With SevenNet-l3i5 (machine-learned potential), we obtain for ZrSSe [Pnma] a volume of 22.1 Å3/atom.
With r2SCAN+U, we obtain for strontium titanium oxide (SrTi4O8) [P-1] a volume of 14.3 Å3/atom.
Calculations on LuFeGe2 [Cmcm] with HSE06 yield a volume of 17.2 Å3/atom.
With r2SCAN, we obtain for Li3AcAsP [C2/m] a volume of 19.8 Å3/atom.